Computed values

[r2SCAN] B36CCa3Si9 [#160]: heat capacity at 50 K and constant volume = 20 J/(mol K), heat capacity at 100 K and constant volume = 118 J/(mol K), heat capacity at 200 K and constant volume = 392 J/(mol K), heat capacity at 298 K and constant volume = 642 J/(mol K), heat capacity at 600 K and constant volume = 1009 J/(mol K), heat capacity at 1000 K and constant volume = 1137 J/(mol K)
[r2SCAN+U] CrNbO4 [#12]: heat capacity at 50 K and constant volume = 9.0 J/(mol K), heat capacity at 100 K and constant volume = 36.0 J/(mol K), heat capacity at 200 K and constant volume = 82.8 J/(mol K), heat capacity at 298 K and constant volume = 108.6 J/(mol K), heat capacity at 600 K and constant volume = 136.2 J/(mol K), heat capacity at 1000 K and constant volume = 144.6 J/(mol K)
[r2SCAN+rVV10] BaS6Sr5 [#12]: heat capacity at 50 K and constant volume = 90 J/(mol K), heat capacity at 100 K and constant volume = 198 J/(mol K), heat capacity at 200 K and constant volume = 266 J/(mol K), heat capacity at 298 K and constant volume = 283 J/(mol K), heat capacity at 600 K and constant volume = 295 J/(mol K), heat capacity at 1000 K and constant volume = 298 J/(mol K)
[r2SCAN+U] FeMnO8P2 [#31]: heat capacity at 50 K and constant volume = 22 J/(mol K), heat capacity at 100 K and constant volume = 72 J/(mol K), heat capacity at 200 K and constant volume = 148 J/(mol K), heat capacity at 298 K and constant volume = 194 J/(mol K), heat capacity at 600 K and constant volume = 259 J/(mol K), heat capacity at 1000 K and constant volume = 283 J/(mol K)
[r2SCAN] O4SeSiSm2 [#57]: heat capacity at 50 K and constant volume = 33.6 J/(mol K), heat capacity at 100 K and constant volume = 76.0 J/(mol K), heat capacity at 200 K and constant volume = 124.8 J/(mol K), heat capacity at 298 K and constant volume = 151.2 J/(mol K), heat capacity at 600 K and constant volume = 182.4 J/(mol K), heat capacity at 1000 K and constant volume = 192.8 J/(mol K)
[r2SCAN] LaScSi [#139]: heat capacity at 50 K and constant volume = 22.5 J/(mol K), heat capacity at 100 K and constant volume = 48.6 J/(mol K), heat capacity at 200 K and constant volume = 66.0 J/(mol K), heat capacity at 298 K and constant volume = 70.8 J/(mol K), heat capacity at 600 K and constant volume = 73.8 J/(mol K), heat capacity at 1000 K and constant volume = 74.4 J/(mol K)
[r2SCAN+rVV10] Ba2Sr2Bi2O [I4/mmm]: heat capacity at 50 K and constant volume = 95.2 J/(mol K), heat capacity at 100 K and constant volume = 140.0 J/(mol K), heat capacity at 200 K and constant volume = 163.1 J/(mol K), heat capacity at 298 K and constant volume = 168.7 J/(mol K), heat capacity at 600 K and constant volume = 172.9 J/(mol K), heat capacity at 1000 K and constant volume = 174.3 J/(mol K)
[r2SCAN] Cu2S2Se2SiZn [#5]: heat capacity at 50 K and constant volume = 55.2 J/(mol K), heat capacity at 100 K and constant volume = 111.2 J/(mol K), heat capacity at 200 K and constant volume = 162.4 J/(mol K), heat capacity at 298 K and constant volume = 180.0 J/(mol K), heat capacity at 600 K and constant volume = 194.4 J/(mol K), heat capacity at 1000 K and constant volume = 197.6 J/(mol K)
[r2SCAN+rVV10] tetragonal Cl5CsPb2: heat capacity at 50 K and constant volume = 100.8 J/(mol K), heat capacity at 100 K and constant volume = 158.4 J/(mol K), heat capacity at 200 K and constant volume = 187.2 J/(mol K), heat capacity at 298 K and constant volume = 193.6 J/(mol K), heat capacity at 600 K and constant volume = 198.4 J/(mol K), heat capacity at 1000 K and constant volume = 199.2 J/(mol K)
[r2SCAN] FeGe3La [#107]: heat capacity at 50 K and constant volume = 41.5 J/(mol K), heat capacity at 100 K and constant volume = 84.5 J/(mol K), heat capacity at 200 K and constant volume = 111.0 J/(mol K), heat capacity at 298 K and constant volume = 118.0 J/(mol K), heat capacity at 600 K and constant volume = 123.0 J/(mol K), heat capacity at 1000 K and constant volume = 124.0 J/(mol K)
[r2SCAN] Y2Cu2O2TeS [P4mm]: heat capacity at 50 K and constant volume = 59.2 J/(mol K), heat capacity at 100 K and constant volume = 111.2 J/(mol K), heat capacity at 200 K and constant volume = 158.4 J/(mol K), heat capacity at 298 K and constant volume = 177.6 J/(mol K), heat capacity at 600 K and constant volume = 193.6 J/(mol K), heat capacity at 1000 K and constant volume = 197.6 J/(mol K)
[r2SCAN] F3HgNa [#198]: heat capacity at 50 K and constant volume = 32.0 J/(mol K), heat capacity at 100 K and constant volume = 69.5 J/(mol K), heat capacity at 200 K and constant volume = 103.5 J/(mol K), heat capacity at 298 K and constant volume = 114.0 J/(mol K), heat capacity at 600 K and constant volume = 122.0 J/(mol K), heat capacity at 1000 K and constant volume = 123.5 J/(mol K)
[r2SCAN] IrSbTe [#198]: heat capacity at 50 K and constant volume = 21.3 J/(mol K), heat capacity at 100 K and constant volume = 50.4 J/(mol K), heat capacity at 200 K and constant volume = 67.2 J/(mol K), heat capacity at 298 K and constant volume = 71.4 J/(mol K), heat capacity at 600 K and constant volume = 73.8 J/(mol K), heat capacity at 1000 K and constant volume = 74.4 J/(mol K)
[r2SCAN+U] CoPt3O6 [Cmmm]: heat capacity at 50 K and constant volume = 27 J/(mol K), heat capacity at 100 K and constant volume = 72 J/(mol K), heat capacity at 200 K and constant volume = 138 J/(mol K), heat capacity at 298 K and constant volume = 180 J/(mol K), heat capacity at 600 K and constant volume = 227 J/(mol K), heat capacity at 1000 K and constant volume = 241 J/(mol K)
[r2SCAN+rVV10] MgTe [Fm-3m]: heat capacity at 50 K and constant volume = 20.2 J/(mol K), heat capacity at 100 K and constant volume = 36.6 J/(mol K), heat capacity at 200 K and constant volume = 45.8 J/(mol K), heat capacity at 298 K and constant volume = 48.0 J/(mol K), heat capacity at 600 K and constant volume = 49.4 J/(mol K), heat capacity at 1000 K and constant volume = 49.8 J/(mol K)
[r2SCAN+U] CrF6Si [#2]: heat capacity at 50 K and constant volume = 26.4 J/(mol K), heat capacity at 100 K and constant volume = 63.2 J/(mol K), heat capacity at 200 K and constant volume = 118.4 J/(mol K), heat capacity at 298 K and constant volume = 150.4 J/(mol K), heat capacity at 600 K and constant volume = 184.0 J/(mol K), heat capacity at 1000 K and constant volume = 193.6 J/(mol K)
[r2SCAN] β-Na2S2: heat capacity at 50 K and constant volume = 27.2 J/(mol K), heat capacity at 100 K and constant volume = 62.0 J/(mol K), heat capacity at 200 K and constant volume = 85.6 J/(mol K), heat capacity at 298 K and constant volume = 92.8 J/(mol K), heat capacity at 600 K and constant volume = 98.0 J/(mol K), heat capacity at 1000 K and constant volume = 99.2 J/(mol K)
[r2SCAN+rVV10] Hf3Te2 [#139]: heat capacity at 50 K and constant volume = 54.0 J/(mol K), heat capacity at 100 K and constant volume = 97.0 J/(mol K), heat capacity at 200 K and constant volume = 116.5 J/(mol K), heat capacity at 298 K and constant volume = 121.0 J/(mol K), heat capacity at 600 K and constant volume = 124.0 J/(mol K), heat capacity at 1000 K and constant volume = 124.5 J/(mol K)
[r2SCAN+U] F6Mn4O [#137]: heat capacity at 50 K and constant volume = 43 J/(mol K), heat capacity at 100 K and constant volume = 122 J/(mol K), heat capacity at 200 K and constant volume = 208 J/(mol K), heat capacity at 298 K and constant volume = 239 J/(mol K), heat capacity at 600 K and constant volume = 265 J/(mol K), heat capacity at 1000 K and constant volume = 271 J/(mol K)
[r2SCAN+rVV10] monoclinic AsSi: heat capacity at 50 K and constant volume = 10.2 J/(mol K), heat capacity at 100 K and constant volume = 22.4 J/(mol K), heat capacity at 200 K and constant volume = 37.0 J/(mol K), heat capacity at 298 K and constant volume = 43.0 J/(mol K), heat capacity at 600 K and constant volume = 48.0 J/(mol K), heat capacity at 1000 K and constant volume = 49.2 J/(mol K)
[r2SCAN] O6SrV2 [#62]: heat capacity at 50 K and constant volume = 25.2 J/(mol K), heat capacity at 100 K and constant volume = 71.1 J/(mol K), heat capacity at 200 K and constant volume = 133.2 J/(mol K), heat capacity at 298 K and constant volume = 164.7 J/(mol K), heat capacity at 600 K and constant volume = 203.4 J/(mol K), heat capacity at 1000 K and constant volume = 216.0 J/(mol K)
[r2SCAN] BeLiN [#14]: heat capacity at 50 K and constant volume = 1.2 J/(mol K), heat capacity at 100 K and constant volume = 8.4 J/(mol K), heat capacity at 200 K and constant volume = 29.1 J/(mol K), heat capacity at 298 K and constant volume = 44.1 J/(mol K), heat capacity at 600 K and constant volume = 63.9 J/(mol K), heat capacity at 1000 K and constant volume = 70.5 J/(mol K)
[r2SCAN] FO4RhS [#2]: heat capacity at 50 K and constant volume = 14.7 J/(mol K), heat capacity at 100 K and constant volume = 43.4 J/(mol K), heat capacity at 200 K and constant volume = 86.8 J/(mol K), heat capacity at 298 K and constant volume = 113.4 J/(mol K), heat capacity at 600 K and constant volume = 151.2 J/(mol K), heat capacity at 1000 K and constant volume = 165.2 J/(mol K)
[r2SCAN] TaO2 [Pbca]: heat capacity at 50 K and constant volume = 8.4 J/(mol K), heat capacity at 100 K and constant volume = 23.1 J/(mol K), heat capacity at 200 K and constant volume = 45.0 J/(mol K), heat capacity at 298 K and constant volume = 57.0 J/(mol K), heat capacity at 600 K and constant volume = 69.3 J/(mol K), heat capacity at 1000 K and constant volume = 72.6 J/(mol K)
[r2SCAN+U] NiO6ScSr3 [#15]: heat capacity at 50 K and constant volume = 32 J/(mol K), heat capacity at 100 K and constant volume = 98 J/(mol K), heat capacity at 200 K and constant volume = 186 J/(mol K), heat capacity at 298 K and constant volume = 226 J/(mol K), heat capacity at 600 K and constant volume = 261 J/(mol K), heat capacity at 1000 K and constant volume = 270 J/(mol K)
[r2SCAN+U] triclinic NiO6V2: heat capacity at 50 K and constant volume = 16.2 J/(mol K), heat capacity at 100 K and constant volume = 59.4 J/(mol K), heat capacity at 200 K and constant volume = 126.0 J/(mol K), heat capacity at 298 K and constant volume = 161.1 J/(mol K), heat capacity at 600 K and constant volume = 202.5 J/(mol K), heat capacity at 1000 K and constant volume = 216.0 J/(mol K)
[r2SCAN+rVV10] Br2Cl2U [#12]: heat capacity at 50 K and constant volume = 57.5 J/(mol K), heat capacity at 100 K and constant volume = 91.5 J/(mol K), heat capacity at 200 K and constant volume = 113.5 J/(mol K), heat capacity at 298 K and constant volume = 119.5 J/(mol K), heat capacity at 600 K and constant volume = 123.5 J/(mol K), heat capacity at 1000 K and constant volume = 124.0 J/(mol K)
[r2SCAN] CaH4N12P6 [#64]: heat capacity at 50 K and constant volume = 23 J/(mol K), heat capacity at 100 K and constant volume = 80 J/(mol K), heat capacity at 200 K and constant volume = 198 J/(mol K), heat capacity at 298 K and constant volume = 288 J/(mol K), heat capacity at 600 K and constant volume = 435 J/(mol K), heat capacity at 1000 K and constant volume = 501 J/(mol K)
[r2SCAN] CSiTa3 [#63]: heat capacity at 50 K and constant volume = 24.5 J/(mol K), heat capacity at 100 K and constant volume = 57.5 J/(mol K), heat capacity at 200 K and constant volume = 88.5 J/(mol K), heat capacity at 298 K and constant volume = 103.0 J/(mol K), heat capacity at 600 K and constant volume = 118.0 J/(mol K), heat capacity at 1000 K and constant volume = 122.0 J/(mol K)
[r2SCAN+rVV10] AgSeSrTe2Y [#63]: heat capacity at 50 K and constant volume = 75.6 J/(mol K), heat capacity at 100 K and constant volume = 121.8 J/(mol K), heat capacity at 200 K and constant volume = 141.6 J/(mol K), heat capacity at 298 K and constant volume = 145.8 J/(mol K), heat capacity at 600 K and constant volume = 148.8 J/(mol K), heat capacity at 1000 K and constant volume = 149.4 J/(mol K)
[r2SCAN] Ag5Al2F12 [#12]: heat capacity at 50 K and constant volume = 124 J/(mol K), heat capacity at 100 K and constant volume = 230 J/(mol K), heat capacity at 200 K and constant volume = 352 J/(mol K), heat capacity at 298 K and constant volume = 405 J/(mol K), heat capacity at 600 K and constant volume = 454 J/(mol K), heat capacity at 1000 K and constant volume = 466 J/(mol K)
[r2SCAN+rVV10] Rb2AgHg2Cl8 [C2/m]: heat capacity at 50 K and constant volume = 161 J/(mol K), heat capacity at 100 K and constant volume = 243 J/(mol K), heat capacity at 200 K and constant volume = 296 J/(mol K), heat capacity at 298 K and constant volume = 311 J/(mol K), heat capacity at 600 K and constant volume = 321 J/(mol K), heat capacity at 1000 K and constant volume = 322 J/(mol K)